Simulation summary

r²SCAN+rVV10 predicts that AgCuAl2Te4 [I-4] has a volume at 300 K of 28.82 Å³/atom, a density at 300 K of 5.30 g/cm³, a static bulk modulus of 54 GPa, a bulk modulus at 0 K of 54 GPa, a bulk modulus at 300 K of 53 GPa and a heat capacity at constant pressure at 300 K of 189.6 J/(mol K).
r2SCAN gives YBiO3 [R3c] a volume at 300 K of 15.91 Å³/atom, a density at 300 K of 7.22 g/cm³, a static bulk modulus of 46 GPa, a bulk modulus at 0 K of 47 GPa, a bulk modulus at 300 K of 46 GPa and a heat capacity at constant pressure at 300 K of 105.0 J/(mol K).